Computed values

crystal  space group  system  theory  remark  result
Y2Ag  P4/mmm  -  r2SCAN meta-GGA  -  total magnetic moment per atom 0.0 Bohr magnetons per atom
titanium vanadium carbide TiV₂C  Cmcm  -  r2SCAN, from the Fermi surface  -  average plasma frequency 3.29 eV
BaSrAg₂Te₂F₂  P4mm  vacancy on the Te sublattice, 1a site (0, 0, 0.81), most favorable growth conditions for the defect  r2SCAN with HSE06 band edges  further charges may be stable  formation energy in the -4 charge state with the Fermi level at the valence band maximum 11.58 eV
NaCuO  I4/mmm  -  r2SCAN+SOC  The holes are so heavy that they may hop rather than move in bands, which the calculation assumes  intrinsic a-axis thermopower at 900 K -915 μV K⁻¹; undoped c-axis Seebeck coefficient at 900 K -489 μV K⁻¹
indium tantalate  Cmmm  -  HSE06 hybrid DFT  -  calculated minimum direct band gap 4.14 eV; calculated E_gap with SO coupling 4.15 eV; calculated direct band gap with SOC 4.15 eV
lanthanum rhodium boride LaRh₄B  P6/mmm  -  r2SCAN meta-GGA  -  n(B 2p) per atom summed over filled states 2.3; normalized first moment of the occupied B 2p projected density of states about E_F -4.36 eV
Zr₆RuZn₅ intermetallic  Cmmm  -  r2SCAN meta-GGA  -  real part of the dielectric constant at a wavelength of 633 nm 3.4; imaginary part of the relative permittivity at 633 nm 27
AgMoO3F  P21/m  -  r2SCAN meta-GGA  -  enthalpy of formation -1.8 eV/atom
Hf2Ir2Co2InSn  P-4m2  -  PBEsol+SOC  -  D(E) averaged from about 0.2 eV below to about 0.2 eV above E_F 0.416 states/eV per atom; largest on-site spin moment 1.237 μ_B; magnitude of the largest atomic orbital magnetic moment 0.047 μ_B
ZrTa2W3  P4/mmm  on the lattice of ZrTa2Nb3  optB86b-vdW  -  D(E) averaged from about 0.2 eV below to about 0.2 eV above E_F 1.091 states/eV per atom
Ti3Ga5  Cmcm  -  r2SCAN meta-GGA  -  lightness (L*) 75; a* 0.00; color parameter b* 4; C*_ab 4
FeCo₂Ni intermetallic  Cmme  -  r2SCAN meta-GGA  -  λ at the reflectance dip 450 nm; reflectance at the dip minimum 57 %
wollastonite (CaSiO3)  P-1  -  HSE06 hybrid DFT  -  calculated minimum direct band gap 6.82 eV
MgCoNi2C  P4/mmm  -  r2SCAN meta-GGA  -  a-axis length 3.807 Å; unit-cell edge length c 3.683 Å; density 6.616 g cm⁻³; mean NN distance 2.028 Å
C6H3I3  P212121  -  r2SCAN+rVV10  -  calculated E_g 3.1 eV
Sr₃Ag₂Au₄ intermetallic  C2/m  -  r2SCAN meta-GGA  -  enthalpy of formation -0.6 eV/atom
Bi₃SbSe₂Te₄  R3m  -1.5% uniaxial strain parallel to [11̄00]  rVV10  -  min. optical phonon freq. at Γ (imag. as negative) 18.38 cm^-1
rubidium calcium thulium bromide RbCaTmBr₆  P3̄1c  -  r2SCAN+rVV10  -  electron DOS mass m_de 8.2 m_0; effective density of states for electrons at T = 300 K 5.9e+20 per cm³; ΔE to next CB 0.00 eV; m_h* 4.9 m_0; m*_DOS,h 10 m_0; effective density of states for holes at T = 300 K 8.3e+20 per cm³
rubidium lithium uranium selenide Rb₂LiUSe₄  P2/m  -  HSE06 hybrid DFT  -  calculated E_g 1.8 eV
BeGeN₂  Pna2₁  N self-interstitial  r2SCAN with HSE06 band edges  -  ZPL position for hole capture by a center of charge -1 2.71 eV; reorganisation energy λ for hole capture by a centre of charge -1 1.02 eV; luminescence band maximum for radiative capture of a hole by the defect with charge -1 1.69 eV; PL FWHM (300 K, hole capture, initial charge -1) 0.73 eV
NaBaSbS3  P21/c  electrons  r2SCAN+SOC  -  maximum S²σ/τ at 300 K 9.7 ×10¹⁰ W/(m K² s); maximum S²σ/τ at 600 K 20 ×10¹⁰ W/(m K² s); maximum S²σ/τ at 900 K 28 ×10¹⁰ W/(m K² s)
manganese boride Mn₃B  P2₁/m  -  r2SCAN meta-GGA  -  bulk modulus 100 GPa
Cs2SrZn2Se4  C2/m  -  r2SCAN+rVV10  -  hole effective mass along b 0.38 m_0; hole mass m_h at 26 degrees from [101] 8.9 m_0
gallium-silicon-tellurium-selenium glass (9 at.% Ga, 6 at.% Si, 57.8 at.% Te and 27.2 at.% Se)  -  -  r2SCAN+D3  a learned potential made the glass  calculated E_g excluding tail states 1.017 eV